formula	symmetry	method	result
YScGa	P6̄2m	r²SCAN	average QTAIM atomic volume of Y 19.1 Å3; average QTAIM atomic volume of Sc 15.2 Å3; average QTAIM atomic volume of Ga 37.5 Å3
Na₃YF₇	Cm	r²SCAN	average QTAIM atomic volume of Na 8.2 Å3; average QTAIM atomic volume of Y 12.2 Å3; average QTAIM atomic volume of F 16.1 Å3
CaPd2Sb2	P4/nmm	r²SCAN	average QTAIM atomic volume of Ca 15.3 Å3; average QTAIM atomic volume of Pd 22.7 Å3; average QTAIM atomic volume of Sb 26.3 Å3
LaPt₂In₇	I4/mmm	r²SCAN	average QTAIM atomic volume of La 22.8 Å3; average QTAIM atomic volume of Pt 25.9 Å3; average QTAIM atomic volume of In 23.3 Å3
weberite-type Dy₃TaO₇	C222₁	r²SCAN	average QTAIM atomic volume of Dy 13.5 Å3; average QTAIM atomic volume of Ta 8.9 Å3; average QTAIM atomic volume of O 13.8 Å3
NaYbS₂	R3̄m	r²SCAN	average QTAIM atomic volume of Na 9.2 Å3; average QTAIM atomic volume of Yb 14.3 Å3; average QTAIM atomic volume of S 32.2 Å3
Ba₆As₃Br₂Cl	P3̄m1	r2SCAN+rVV10	average QTAIM atomic volume of Ba 30.3 Å3; average QTAIM atomic volume of As 47.0 Å3; average QTAIM atomic volume of Br 44.3 Å3; average QTAIM atomic volume of Cl 36.7 Å3
Y5Zr	Amm2	r²SCAN	average QTAIM atomic volume of Y 28.0 Å3; average QTAIM atomic volume of Zr 45.6 Å3
NaAuSn	Pnma	r²SCAN	average QTAIM atomic volume of Na 9.7 Å3; average QTAIM atomic volume of Au 32.9 Å3; average QTAIM atomic volume of Sn 27.4 Å3
K2MnHf3S8	R3m	r2SCAN+rVV10	average QTAIM atomic volume of K 22.5 Å3; average QTAIM atomic volume of Mn 11.4 Å3; average QTAIM atomic volume of Hf 12.1 Å3; average QTAIM atomic volume of S 30.7 Å3
Rb₃PtP₂	C2/c	r2SCAN+rVV10	average QTAIM atomic volume of Rb 29.6 Å3; average QTAIM atomic volume of Pt 37.6 Å3; average QTAIM atomic volume of P 30.1 Å3
MgRhAu₂	I4/mmm	r²SCAN	average QTAIM atomic volume of Mg 5.4 Å3; average QTAIM atomic volume of Rh 18.0 Å3; average QTAIM atomic volume of Au 20.9 Å3
RhCu₆Zn	P6̄m2	r²SCAN	average QTAIM atomic volume of Rh 15.6 Å3; average QTAIM atomic volume of Cu 11.5 Å3; average QTAIM atomic volume of Zn 11.7 Å3
La₃CoInS₇	P6₃	r²SCAN	average QTAIM atomic volume of La 20.9 Å3; average QTAIM atomic volume of Co 11.3 Å3; average QTAIM atomic volume of In 17.4 Å3; average QTAIM atomic volume of S 27.5 Å3
CaY₂As₂	P4/mbm	r²SCAN	average QTAIM atomic volume of Ca 15.1 Å3; average QTAIM atomic volume of Y 18.2 Å3; average QTAIM atomic volume of As 33.1 Å3
NbAg₂Zn₃	P4/mmm	r²SCAN	average QTAIM atomic volume of Nb 16.4 Å3; average QTAIM atomic volume of Ag 17.5 Å3; average QTAIM atomic volume of Zn 14.2 Å3